Computed values

BaAlAs<sub>2</sub> (barium aluminum arsenide) [Immm]; r2SCAN+rVV10; energy above hull 98 meV/atom; cohesive energy 3.94 eV/atom; states at Fermi level 0.25 per eV per atom; unenhanced Sommerfeld coefficient 2.36 mJ/(mol K²); density 4.90 g/cm³
CeAuGe (cerium gold germanide) [P6<sub>3</sub>/mmc]; DFT (r2SCAN); energy above hull 5 meV/atom; cohesive energy 4.66 eV/atom; states at Fermi level 0.20 per eV per atom; unenhanced Sommerfeld coefficient 1.44 mJ/(mol K²); density 9.72 g/cm³; formation energy with spin-orbit coupling -0.920 eV/atom
AgAuSnSe<sub>4</sub> (silver gold tin selenide) [Imma]; r2SCAN+rVV10; energy above hull 88 meV/atom; cohesive energy 3.20 eV/atom; states at Fermi level 0.28 per eV per atom; unenhanced Sommerfeld coefficient 4.62 mJ/(mol K²); density 7.14 g/cm³; formation energy with spin-orbit coupling -0.166 eV/atom
Ti<sub>2</sub>CrIr<sub>2</sub>AuAl<sub>2</sub> [P-4m2]; DFT (r2SCAN); energy above hull 74 meV/atom; cohesive energy 5.41 eV/atom; states at Fermi level 0.47 per eV per atom; unenhanced Sommerfeld coefficient 8.80 mJ/(mol K²); density 11.19 g/cm³; formation energy with spin-orbit coupling -0.697 eV/atom